Calculated properties

formula & space group & theory & result \\
\hline
La8Ir4Ag & C2/m & r²SCAN & average Bader volume of La 27.9 Å3; average Bader volume of Ir 35.7 Å3; average Bader volume of Ag 39.2 Å3 \\
C12H14N2O3S3 & P-1 & r2SCAN+rVV10 & average Bader volume of C 8.6 Å3; average Bader volume of H 6.3 Å3; average Bader volume of O 17.3 Å3; average Bader volume of N 15.1 Å3; average Bader volume of S 18.3 Å3 \\
CaRhGe & P2$_1$/c, no. 14 & r²SCAN & average Bader volume of Ca 13.7 Å3; average Bader volume of Rh 24.4 Å3; average Bader volume of Ge 21.7 Å3 \\
HfZrO4 & I41md & r²SCAN & average Bader volume of Hf 10.0 Å3; average Bader volume of Zr 10.1 Å3; average Bader volume of O 14.0 Å3 \\
C$_6$H$_{16}$Cl$_6$N$_4$O$_4$Re & P$\bar{1}$, no. 2 & r2SCAN+rVV10 & average Bader volume of N 13.5 Å3; average Bader volume of H 2.9 Å3; average Bader volume of Re 13.3 Å3; average Bader volume of C 9.4 Å3; average Bader volume of O 18.8 Å3; average Bader volume of Cl 29.2 Å3 \\
Gd$_3$Cu$_4$Sn$_4$ & Immm, no. 71 & r²SCAN & average Bader volume of Gd 18.7 Å3; average Bader volume of Cu 16.4 Å3; average Bader volume of Sn 27.0 Å3 \\
K$_4$H$_3$F & Pm$\bar{3}$m, no. 221 & r²SCAN & average Bader volume of K 22.8 Å3; average Bader volume of H 19.4 Å3; average Bader volume of F 20.5 Å3 \\
Sc$_3$HfZr$_4$N$_8$ & R$\bar{3}$m, no. 166 & r²SCAN & average Bader volume of Sc 8.8 Å3; average Bader volume of Hf 10.9 Å3; average Bader volume of Zr 11.3 Å3; average Bader volume of N 13.1 Å3 \\